compound	space group	method	remark	result
C17H18FeO	P1	r2SCAN+rVV10	-	unit cell volume 632.0 Å³; number of formula units Z 2; volume per atom 8.540 Å³
SrNbS3	Pm-3m	MACE-MPA-0 (machine-learned potential)	-	cell volume V 117.2 Å³; number of atoms in the cell 5
Na2Au2SnPbO4	C2	DFT (PBEsol)	-	unit cell volume 324.3 Å³; number of atoms in the cell 20
Ga4AlN5	Imm2	DFT (PBEsol)	-	unit cell volume 223.8 Å³; number of formula units Z 2; volume per atom 11.19 Å³
Ti5FeSb3	P6_3/mcm	DFT (r2SCAN)	-	conventional cell volume (18 atoms) 316.1 Å³
ScTi3	Pmmn	DFT (r2SCAN)	-	cell volume V (8 atoms) 151.8 Å³
Li2TaNbO6	R3	DFT (PBE)	-	unit cell volume (hexagonal axes) 344.9 Å³; number of formula units Z 3
SrTiSi2	Pmc2_1	DFT (PBEsol)	-	unit cell volume (8 atoms) 174.3 Å³
CuAgHgSiS4	I-4	DFT-LDA	-	cell volume 313.5 Å³; number of formula units Z 2
Tl3Ho3PaS8	R-3m	r2SCAN+rVV10	-	unit cell volume (hexagonal axes, 45 atoms) 1229 Å³
SbO2H5Cl6	C2/c	r2SCAN+rVV10	-	volume of the unit cell (Z = 4) 960.4 Å³; volume per atom 17.15 Å³
WOCl2	P4_2/mcm	r2SCAN+U	-	cell volume V 347.5 Å³; number of formula units Z 4
Tb2Mg	I4/mmm	DFT (r2SCAN)	-	unit cell volume 175.9 Å³; number of formula units Z 2; volume per atom 29.31 Å³
InTaO4	Cmmm	DFT (r2SCAN)	-	unit cell volume (12 atoms) 148.2 Å³
Si4CGe3	Amm2	GFN1-xTB (tight binding)	-	unit cell volume 315.1 Å³; number of atoms in the cell 16
CSi2	Cm	GFN1-xTB (tight binding)	-	cell volume V (24 atoms) 343.7 Å³
K2AuCuS2	C2/m	DFT (r2SCAN)	-	unit cell volume 347.1 Å³; number of atoms in the cell 12; volume per atom 28.92 Å³
K2HgSnS4	I-42m	HSEsol	-	cell volume V (16 atoms) 400.6 Å³
rhombohedral Bi	-	DFT (r2SCAN)	-	volume of the unit cell (hexagonal axes, 6 atoms) 220.2 Å³; volume per atom 36.69 Å³
CsAlSi	P63/mmc	vdW-DF3-opt2	-	unit cell volume (6 atoms) 192.7 Å³
Nb	Im-3m	DFT (r2SCAN)	-	conventional cell volume (2 atoms) 36.02 Å³
Ti2Ir	I4/mcm	PET-OMAD-S (machine-learned potential)	-	cell volume (Z = 4) 196.6 Å³
HfZr2Bi	I-4	DFT (r2SCAN)	-	unit-cell volume (32 atoms) 761.9 Å³
Ba2CaCu2Si2	P-3m1	r2SCAN+rVV10	-	unit cell volume 198.5 Å³; number of formula units Z 1
Ti6ZnSi	Pm-3	BEEF-vdW	-	volume of the conventional unit cell 126.9 Å³; number of atoms in the cell 8; volume per atom 15.86 Å³
In2MoO6	I-42m	DFT-LDA	-	volume of the unit cell (Z = 2) 222.1 Å³
delafossite AgInO2	R-3m	TPSS	-	unit cell volume (hexagonal axes, 12 atoms) 181.2 Å³
BaFe4InO7	F-43m	DFT (r2SCAN)	not the ground state	cell volume 693.1 Å³; number of atoms in the cell 52
LiTaO3	R-3c	DFT-LDA	-	unit cell volume (hexagonal axes) 308.7 Å³; number of atoms in the cell 30
La2NiRhO6	P2_1/c	r2SCAN+U	-	unit cell volume (Z = 2) 245.6 Å³
AgPdIn2Bi2	F222	DFT (PBEsol)	-	conventional cell volume 548.6 Å³; number of formula units Z 4; volume per atom 22.86 Å³
B4PAs2Sb	R3m	DFT (r2SCAN)	-	unit cell volume (hexagonal axes, Z = 3) 342.0 Å³